Simulation summary

tetragonal VAl2W3 (space group #123) / rev-vdW-DF2 / unit cell volume: 90.19 Å³ / number of atoms in the cell: 6 / volume per atom: 15.03 Å³